Mo5Sn (Cmmm); MACE-MPA-0 (machine-learned potential); cell volume V: 197.6 Å³; number of formula units Z: 2
Br₂Li₂OTl₂ (I4/mmm, #139); rev-vdW-DF2; unit cell volume (14 atoms): 320.6 Å³
Mg₆O₈Ti (Fm3̄m, #225); HSE; cell volume V: 596.6 Å³; number of atoms in the cell: 60
Ni3Ti-type HfPd₃; PET-MAD (a learned potential that was trained on r²SCAN), at its own relaxed structure and not DFT's; volume of the conventional unit cell: 251.8 Å³; number of atoms in the cell: 16
Er₄Ge₆Ni₇ (Im3̄m, #229); GGA-PBE; unit cell volume (Z = 2): 539.9 Å³
Fe₁₆GeRb₄Te₁₉ (C2, #5); r²SCAN; unit cell volume: 2419 Å³; number of atoms in the cell: 80
GeO₄Zr (R3̄m, #166); LDA; unit-cell volume (hexagonal axes, 36 atoms): 914.3 Å³; volume per atom: 25.40 Å³
AlCaCu (I4/mmm, #139); GGA-PBEsol; unit cell volume (12 atoms): 252.4 Å³
Rh₄Si₂Y (P4₂/mnm, #136); GGA-PBE; unit cell volume (Z = 2): 219.1 Å³; volume per atom: 15.65 Å³
Cs3AgO (Pm-3m); r²SCAN; conventional cell volume (5 atoms): 201.6 Å³; volume per atom: 40.31 Å³
BNi₄P (P4/mmm, #123); GGA-PBEsol; volume of the unit cell: 62.48 Å³; number of atoms in the cell: 6
Al₂BaHfO₆ (P4/mmm, #123); r²SCAN; volume of the unit cell (10 atoms): 103.8 Å³
Cs2AgInBr6 (P4/mmm); optB88-vdW; unit cell volume (Z = 1): 338.6 Å³; volume per atom: 33.86 Å³
Pd₂Re (Cmcm, #63); CHGNet 0.3.0 (machine-learned potential); volume of the unit cell (12 atoms): 181.1 Å³; volume per atom: 15.09 Å³
A15 V3Ir (Pm-3n); GGA-PBEsol; cell volume (8 atoms): 105.8 Å³
wurtzite BP; PBEsol+D3(BJ); cell volume (4 atoms): 45.34 Å³